* Au2InO4 (space group I4_1/a, tetragonal): PBEsol frequency of the lowest Γ-point optical mode (negative values denote imaginary frequencies) 76.26 cm^-1
* Ga2Bi2Se5 (space group P-3m1, trigonal): r²SCAN calculated band-gap energy 0.00 eV
* KTaOBr4 (space group C2, monoclinic): r²SCAN+rVV10 energy above the convex hull 0.0 meV per atom, cohesive energy (E_coh) 4.34 eV atom⁻¹, crystal density 4.93 g/cm^3, E_form (SOC) -1.759 eV atom⁻¹
* SrCo4Si6 (space group I-42m): r²SCAN interband ε2 at 3 eV 19, interband ε2 at 5 eV 11
* HfZrO4 (space group Pc), interstitial O, an ordered alloy: PBE0 metastable (0/+) thermodynamic transition level above the valence band edge 1.18 eV, metastable acceptor ionization energy (-/0) 3.28 eV, metastable (2-/-) thermodynamic transition level above the valence band edge 2.12 eV
* RbSrCl3 (space group Pnma, orthorhombic): r²SCAN+rVV10 one-dimensional rms displacement of Rb atoms at 0 K 0.062 Å, one-dimensional rms displacement of Sr atoms at 0 K 0.048 Å, one-dimensional rms displacement of Cl atoms at 0 K 0.072 Å
* Ta2Rh2GaSb (space group I-42d, tetragonal): r²SCAN+SOC (remark: The undoped crystal's own electrons and holes change the coefficient by 10 μV/K or more up to 10¹⁹ per cm³ at 900 K, and the second set's often at heavier doping and lower temperature too. Those values, of which some even have their sign reversed, hang on the gap, and on giving electrons and holes the same relaxation time. HSE06 gives these bands a gap of 1.27 eV) intrinsic conductivity per unit relaxation time (σ/τ) at T = 600 K 0.0012 ×10¹⁸ per Ω m s, intrinsic conductivity per unit relaxation time (σ/τ) at T = 900 K 0.047 ×10¹⁸ per Ω m s
* Mn2Fe3 (space group C2/m, monoclinic): MACE-MPA-0 (machine-learned potential) frequency of the lowest Γ-point optical mode (negative values denote imaginary frequencies) 96.61 cm^-1